When Ir2V2Ti3Si (P-4m2, No. 115) is calculated with DFT (PBE), the magnetic moment per formula unit is 3.88 μB.
When CsGaCl4 (cesium tetrachlorogallate) (Pnma, No. 62) is calculated with r2SCAN+rVV10, the magnetic moment per formula unit is 0.00 μB.
We ran DFT (r2SCAN) on Al2SiO5 (Cmcm, No. 63) and found that its magnetic moment per formula unit is 0.00 μB.
We ran HSEsol on Ga8HgMg15Ag8Te32 (I-4, No. 82) and found that its magnetic moment per formula unit is 0.00 μB.
When Zn2Mn9Nb2Ti5 (C2, No. 5) is calculated with DFT (r2SCAN) (remark: the magnetic order is undecided), the magnetic moment per formula unit is 0.00 μB.
When Hg2WO4 (Pc) is calculated with r2SCAN+U, the magnetic moment per formula unit is 0.00 μB.
When VTi3Te8 (R-3m, No. 166) is calculated with HSE06+D3(BJ) (remark: doubtful: the cells may be in different spin or electronic states, so their differences needn't come from the stated change), the magnetic moment per formula unit is 1.70 μB.
We ran DFT (PBEsol) on Y3Fe3Sn (Cmcm) (remark: another spin order may be lower) and found that its magnetic moment per formula unit is 1.43 μB.
We ran DFT (PBE) on Pt2SrSi2 (P4/nmm, No. 129) and found that its magnetic moment per formula unit is 0.00 μB.
We ran r2SCAN+rVV10 on RbRuC3N3 (Fm-3m, No. 225) and found that its magnetic moment per formula unit is 0.00 μB.
We ran DFT (r2SCAN) on Pt5Ni24 (I-43m, No. 217) and found that its magnetic moment per formula unit is 19.29 μB.
We ran DFT (r2SCAN) on Ir3MoSc4 (I4/mmm, No. 139) (remark: doubtful; another spin order may be lower) and found that its magnetic moment per formula unit is 1.89 μB.